Formula & Space group & Theory & Result \\
\hline
cubic boron nitride & F-43m, #216 & GGA-PBEsol & volume of the conventional unit cell (Z = 4) 46.94 Å³ \\
monoclinic Cu4NaKS4 & P2/m, #10 & rev-vdW-DF2 & conventional cell volume (10 atoms) 202.0 Å³ \\
tetragonal Pd6Si & P4/mmm, #123 & r2SCAN+SOC & cell volume V 105.5 Å³; number of formula units Z 1; volume per atom 15.08 Å³ \\
orthorhombic NbOS & Cmmm, #65 & CHGNet 0.3.0 (machine-learned potential) & volume of the unit cell (Z = 4) 189.0 Å³ \\
Pb2Ti3O8 & Cm & r²SCAN & volume of the conventional unit cell 317.2 Å³; number of atoms in the cell 26 \\
Ag4TiTe4 & I-42m & r²SCAN & volume of the unit cell (18 atoms) 529.0 Å³ \\
triclinic C10H12N4OS & P-1, #2 & r2SCAN+rVV10 & cell volume V (56 atoms) 518.0 Å³ \\
Sn2Si4C3Ge3 & Cm & r²SCAN & unit cell volume (24 atoms) 410.4 Å³ \\
Ga2AsBi & P3m1 & GGA-PBEsol & unit cell volume 108.5 Å³; number of formula units Z 1 \\
tetragonal GaHf2 & I4/mcm, #140 & GGA-PBE & volume of the conventional unit cell (Z = 4) 238.7 Å³; volume per atom 19.89 Å³ \\
cubic HfAg3NaS4 & P-43m, #215 & GGA-PBEsol & volume of the unit cell 217.8 Å³; number of formula units Z 1; volume per atom 24.20 Å³ \\
ZnS & P42/mnm & AM05 & unit cell volume 166.6 Å³; number of formula units Z 4 \\
Bi4InSe7 & P-3m1 & r2SCAN+rVV10 & unit-cell volume 340.3 Å³; number of atoms in the cell 12; volume per atom 28.36 Å³ \\
trigonal Ta2Ti & P-3m1, #164 & GGA-PBEsol & conventional cell volume 51.78 Å³; number of atoms in the cell 3; volume per atom 17.26 Å³ \\
hexagonal TlZr5 & P-62m, #189 & r²SCAN & unit cell volume 138.8 Å³; number of atoms in the cell 6; volume per atom 23.13 Å³ \\
hexagonal potassium antimonide & P63/mmc, #194 & HSE06+D3 & volume of the conventional unit cell (Z = 2) 315.4 Å³ \\
tetragonal YLiS2 & I41/amd, #141 & PET-OMat-S (machine-learned potential) & unit cell volume (16 atoms) 329.5 Å³; volume per atom 20.59 Å³ \\
orthorhombic Pd5NiTa4 & Cmmm, #65 & r2SCAN+rVV10 & volume of the conventional unit cell 306.2 Å³; number of formula units Z 2; volume per atom 15.31 Å³ \\
rhombohedral AuCu3S2 & R32, #155 & GGA-PBEsol & cell volume (hexagonal axes) 327.5 Å³; number of atoms in the cell 18 \\
orthorhombic Al2Ga4La3Sr & Amm2, #38 & r²SCAN & unit-cell volume 531.4 Å³; number of formula units Z 2 \\
InPS2 & P-6m2 & PET-MAD-S 1.6 (machine-learned potential) & cell volume V (Z = 1) 81.44 Å³ \\
orthorhombic aluminum trifluoride & Pnma, #62 & r²SCAN & unit cell volume 158.2 Å³; number of atoms in the cell 16; volume per atom 9.890 Å³ \\
hexagonal Ir6DyB4 & P6/mmm, #191 & r²SCAN & cell volume V 154.2 Å³; number of atoms in the cell 11 \\
La4SnSe2S & I4/mmm & r²SCAN & unit cell volume (Z = 2) 475.3 Å³ \\